SrLu2O4 (Fd-3m) was studied in HSEsol, where its calculated band gap equals 4.79 eV. CdS(112̄0) (P6₃mc) on Ag₂SiO₃(001) (P2₁2₁2₁) was studied in r²SCAN+rVV10, where its work of separation equals 1.18 J m⁻², its minimum distance across the interface d_min equals 2.18 Å and its interface dipole potential equals 0.514 eV. Within DFT-r2SCAN, Ta2CN (P4/mmm) is found to have a DOS at EF of 0.36 per eV per atom. Within r²SCAN+U, Mn₃GeO₄ (Pmn2₁) is found to have a closest Mn–O contact distance of 1.93 Å and a closest Ge–O contact distance of 1.94 Å. Within r²SCAN with HSE06 band edges, Cl at the S position in sulvanite-type copper niobium sulfide (Δμ at the growth limit of lowest defect ΔHf) is found to have a midgap formation energy of 1.15 eV. Within DFT-r2SCAN, Ca2AgZn2 (C2/c) (remark: metallic, and in good metals electrons carry most of the heat) is found to have a bulk/shear modulus ratio of 3.00, a longitudinal sound velocity of 3.72 km s⁻¹, a transverse sound velocity of 1.79 km s⁻¹, a Debye velocity of 2.01 km s⁻¹, a ΘD of 210 K and a minimum lattice contribution to the thermal conductivity of 0.50 W/mK. Within DFT-r2SCAN, Sr(N3)F (P21/m) is found to have a mean net atomic charge of Sr from Bader analysis of 1.69 e, a mean net atomic charge of N from Bader analysis of -0.28 e and a mean net atomic charge of F from Bader analysis of -0.85 e. TlPb2Cl6 (P42/mnm) was studied in r²SCAN+rVV10, where its Tl 6s PDOS per atom integrated over occupied states equals 1.5, its normalized first moment of the occupied Tl 6s projected density of states about EF equals -4.42 eV, its Tl 6p PDOS per atom integrated over occupied states equals 1.0, its Pb 6s PDOS per atom integrated over occupied states equals 2.0, its normalized first moment of the occupied Pb 6s projected density of states about EF equals -6.83 eV and its Pb 6p PDOS per atom integrated over occupied states equals 1.2. IrY₄Ge₈ (Pmm2) was studied in DFT-r2SCAN, where its absorptive part of the interband relative permittivity at 3 eV equals 15 and its absorptive part of the interband relative permittivity at 5 eV equals 9.5. Within DFT-r2SCAN, bismuth selenide (P2₁/m) ((100)-plane biaxial strain: -3%) is found to have a frequency of the lowest Γ-point optical mode (negative values denote imaginary frequencies) of 38.52 cm⁻¹, an ε∞ (isotropic average) of 12.92 and a zero-frequency electronic refractive index (directional average) of 3.594. In experiments on unstrained Bi2Se3 (phase not stated), the electronic permittivity is 29 (in the basal plane, 15 K, infrared reflectance). Within r²SCAN+U+rVV10, MnO2 (R-3m) is found to have an energy above the hull (EAH) of 91 meV per atom and a D_calc of 4.18 g/cc. As measured, MnO2 (phase not stated) has a density of 4.9 g/cm³ (specific gravity). Within DFT-r2SCAN, Mo2NiRh9 (P-1) is found to have a ⟨V_Bader⟩(Mo) of 12.6 Å3, a ⟨V_Bader⟩(Ni) of 10.9 Å3 and a ⟨V_Bader⟩(Rh) of 14.3 Å3. GaZn₂Rh₄Zr (P4/mmm) was studied in DFT-r2SCAN, where its stiffness matrix element C11 equals 305 GPa, its stiffness matrix element C12 equals 121 GPa, its stiffness matrix element C13 equals 164 GPa, its stiffness matrix element C33 equals 276 GPa, its stiffness matrix element C44 equals 95.5 GPa and its stiffness matrix element C66 equals 85.4 GPa. PtZr₃ (Cmcm) was studied in DFT-r2SCAN, where its calculated band gap equals 0.00 eV. Within r²SCAN+rVV10, PuZnKS₃ (Cmcm) is found to have an average electron effective mass of 4.30 mₑ. Within DFT-r2SCAN, Sr₂ZnO₆Se (Pnma) is found to have a magnetic moment per atom of 0.00 Bohr magnetons per atom. Mn on Ge's site in BeCdGe2P4 (I-4) (site 2d at 0 0.5 0.75, in the growth that favours it most) was studied in r²SCAN with HSE06 band edges, where its formation energy in the -1 charge state with the Fermi level at the valence band maximum equals 1.76 eV and its formation energy in the -2 charge state with the Fermi level at the valence band maximum equals 3.23 eV. Within DFT-r2SCAN, Ti₂Np₂O₅S₂ (I4/mmm) is found to have a magnitude of the spin contribution to the neptunium magnetic moment in the presence of SOC of 3.18 μB and a spin contribution to the total magnetic moment with SOC of 7.72 μB per formula unit. Within r²SCAN+rVV10, C₇H₉N₃O₄ (P1̄) is found to have a C 2p PDOS per atom integrated over occupied states of 2.6, a C 2p-band center vs. VBM (occupied states) of -4.99 eV, a H 1s PDOS per atom integrated over occupied states of 0.6, a H 1s-band center vs. VBM (occupied states) of -6.83 eV, an O 2p PDOS per atom integrated over occupied states of 4.5 and an O 2p-band center vs. VBM (occupied states) of -3.74 eV. Within r²SCAN with HSE06 band edges, N at the O position in InLaSrO₄ (Pca2₁) (4a (0.03, 0.95, 0.69), allowed μi giving the lowest defect ΔHf) (remark: further charges may be stable) is found to have a midgap formation energy of 2.56 eV. Within r²SCAN+rVV10, Fe₂B(001) (I4/mcm) on La₂SiO₅(100) (P2₁/c) is found to have a minimum distance across the interface d_min of 1.44 Å and an interface dipole potential of 3.46 eV. RhNiTa₂ (P4mm) was studied in DFT-r2SCAN, where its ε1 at 633 nm equals 3.1 and its ε″(633 nm) equals 27. GaCs₂H₃P₄O₁₄ (P2₁/c) was studied in DFT-r2SCAN, where its stiffness matrix element C46 equals 2.5 GPa. Within r²SCAN+rVV10, Zr₂SeS₃ (Pmn2₁) is found to have a zirconium phonon band centre of 153 cm⁻¹, a selenium phonon band centre of 150 cm⁻¹ and a sulfur phonon band centre of 249 cm⁻¹. Within DFT-HSE06, the (112̄0) facet of CoAuO₂ (R3̄m) (7.2 Å thick film) is found to have a surface electron affinity (EA) of 4.20 eV. PuCuCs₂Br₆ (C2/m) was studied in r²SCAN+U, where its closest Cu–Br contact distance equals 2.33 Å, its closest Pu–Br contact distance equals 2.86 Å and its closest Cs–Br contact distance equals 3.77 Å. Within DFT-r2SCAN, AlGa₄Mg (C2/m) is found to have a magnitude of the Al quadrupole coupling constant of 4.59 MHz and a position of the highest-frequency peak in the aluminum NQR spectrum of 1.30 MHz. Within r²SCAN+rVV10 with HSE06 band edges, Pm-3m TaIr3(100) on Ima2 Ba2In2O5(100) (remark: this method failed a lab check: a barrier's change between two metals on one substrate) is found to have an n-SBH of 1.69 eV and a p-SBH of 0.49 eV. La₃Si₂O₇Cl₃ (P2₁) was studied in DFT-r2SCAN, where its stiffness matrix element C44 equals 46.9 GPa, its stiffness matrix element C55 equals 48.4 GPa, its stiffness matrix element C66 equals 40.6 GPa, its stiffness matrix element C15 equals 2.5 GPa, its stiffness matrix element C25 equals -3.3 GPa and its stiffness matrix element C35 equals -1.3 GPa. Within r²SCAN+rVV10, C₁₉H₁₁Br₂NO (P1̄) is found to have a calculated minimum direct band gap of 2.75 eV. C11H18Cl2N4OPdS (P-1) was studied in r²SCAN+rVV10, where its electron effective mass mn* (density of states) equals 4.7 mₑ, its electron effective density of states (Nc) at 300 K equals 2.6e+20 cm^-3, its energy distance from the lowest conduction band to the next equals 0.02 eV, its hole DOS effective mass equals 17 mₑ, its Nv at 300 K equals 1.7e+21 cm^-3 and its splitting of the top two valence bands equals 0.00 eV. Within r²SCAN+rVV10 shifted to the HSE06 gap, SrSn2S4 (Pnma) is found to have a calculated E_onset − Eg of 0.25 eV, a direct absorption edge (α = 10 μm⁻¹) of 2.56 eV, an α_dir(589 nm) of 0.00 per μm and an ideal solar cell efficiency for a 0.5 μm thick absorber with direct absorption only of 14.6 %.